{"formula": "Ta₂LiNaO₆", "sg": "R3", "case": "R3 ordered phase, 50% dissimilar pairs", "xc": "r2SCAN+D3(BJ)", "ΔE relative to the R3 ordered structure (100% unlike pairs) [meV/atom]": 156.7}